Computed values

r2SCAN predicts that RbTaMoO6 [Imma] has a calculated direct-gap volume deformation potential a<sub>V</sub> of -1.07 eV and a bulk modulus (K) of 122 GPa.

Measurements on Fe2B (I4/mcm) find a saturation moment per atom of 1.27 μB (extrapolated to 0 K). LDA gives tetragonal Fe2B [I4/mcm] a net spin moment of 0.7 μB/atom.

r²SCAN+SOC gives FePSe [P2<sub>1</sub>/c, no. 14] (remark: The undoped crystal's own electrons and holes change the coefficient by 10 μV/K or more up to 10¹⁸ per cm³ at 300 K, up to 10²⁰ at 600 K and up to 10²⁰ at 900 K, and the second set's often at heavier doping and lower temperature too. Those values, of which some even have their sign reversed, hang on the gap, and on giving electrons and holes the same relaxation time. r2SCAN usually makes a gap too narrow. HSE06 gives these bands a gap of 0.94 eV) an electrical conductivity per relaxation time σ/τ of the undoped material at 300 K of 0.0083 ×10¹⁸ per Ω m s, an electrical conductivity per relaxation time σ/τ of the undoped material at 600 K of 0.35 ×10¹⁸ per Ω m s and an electrical conductivity per relaxation time σ/τ of the undoped material at 900 K of 1.6 ×10¹⁸ per Ω m s.

r²SCAN+SOC predicts that positive charge carriers (holes) in klockmannite copper(II) selenide [P6<sub>3</sub>/mmc, no. 194] (remark: The undoped crystal's own electrons and holes change the coefficient by 10 μV/K or more up to 10²¹ per cm³ at 300 K, up to 10²¹ at 600 K and up to 10²¹ at 900 K, and the second set's often at heavier doping and lower temperature too. Those values hang on the overlap, and on giving electrons and holes the same relaxation time. r2SCAN can close a real gap) has a maximum PF/τ at 300 K of 1.3 ×10¹⁰ W/(m K² s), a maximum PF/τ at 600 K of 5.5 ×10¹⁰ W/(m K² s) and a maximum PF/τ at 900 K of 13 ×10¹⁰ W/(m K² s).

r2SCAN predicts that Ga<sub>2</sub>OSc<sub>2</sub>Y<sub>2</sub> [I4/mmm, no. 139] (remark: metallic, and in good metals electrons carry most of the heat) has a Pugh's ductility index (B/G) of 1.37, a longitudinal elastic wave velocity (v<sub>l</sub>) of 5.89 km/s, a transverse sound velocity of 3.58 km/s, a mean acoustic wave velocity of 3.96 km/s, a θ<sub>D</sub> of 432 K and a κ<sub>ph</sub>,min of 0.98 W/m·K.

r²SCAN+rVV10 predicts that AgMnP<sub>2</sub>S<sub>6</sub> [C2, no. 5] (remark: elastically unstable) has a ρ<sub>calc</sub> of 3.36 g/cc.

r2SCAN predicts that CaIrZnAl [C2/m] has an elastic modulus c<sub>46</sub> of -4.7 GPa.

r²SCAN with HSE06 band edges gives the Zr<sub>5</sub>Si<sub>3</sub>/Ge (110) interface an E<sub>c</sub> − E<sub>F</sub> at the interface of 0.49 eV and an E<sub>F</sub> − E<sub>v</sub> at the interface of 0.16 eV.

r2SCAN gives Ti₄AuSbN₂ [#187] an unscreened Drude plasma energy of 3.85 eV, a lowest principal unscreened plasma frequency of 2.15 eV, a lowest bulk plasmon energy of 15.14 eV, a quasi-static Q<sub>LSPR</sub> (−ε<sub>1</sub>/ε<sub>2</sub>) at 633 nm of 0.02, a solar absorptivity of the opaque material of 39 % and a T<sub>vis</sub> of a 10 nm film of 20 %.

optPBE-vdW gives hexagonal InFeO3 [P63/mmc] (at 3 GPa) (remark: not the ground state; doubtful) a lowest zone-centre optic mode frequency (negative when imaginary) of 79.20 cm^-1.

rVV10 gives S<sub>3</sub>SiTl [P-31m, no. 162] (+1.5% equibiaxial strain in (0001), other strain components zero) a lowest zone-centre optic mode frequency (negative when imaginary) of 23.74 cm^-1.

r2SCAN predicts that O<sub>10</sub>Pb<sub>2</sub>RbTa<sub>3</sub> [P4/mmm, no. 123] has an energy above the convex hull of 26 meV atom⁻¹, a cohesive energy of 6.27 eV/atom, a ρ<sub>calc</sub> of 8.38 g/cc and a DFT+SOC formation energy of -2.556 eV/atom.

r2SCAN gives Ca<sub>2</sub>MgSn<sub>2</sub> [P4/mbm, no. 127] a mean atomic volume of 29 Å^3/atom.

r2SCAN gives TiMo6Cr [Cmmm] an incompressibility of 251 GPa.

r2SCAN gives SbZn<sub>2</sub>Zr<sub>5</sub> [I4/mcm, no. 140] a μ<sub>0M</sub> of 0.31 T and a spin polarization at the Fermi level of -22 %.

r²SCAN+rVV10 predicts that a (111)-oriented surface of SZr<sub>3</sub> [P4<sub>2</sub>/n, no. 86] has an E<sub>vac</sub> − E<sub>F</sub> of 3.5 eV.